DFT results

r2SCAN+rVV10 shifted to the HSE06 gap gives monoclinic CsThSe₂Cl [P2₁/m, monoclinic] a long-wavelength refractive index of 2.09, a high-frequency dielectric constant ε_∞ of 4.39, an index of refraction at 589 nm of 2.21, a birefringence in the long-wavelength limit of 0.230, a birefringence (λ = 589 nm) of 0.300 and an Abbe number of 13.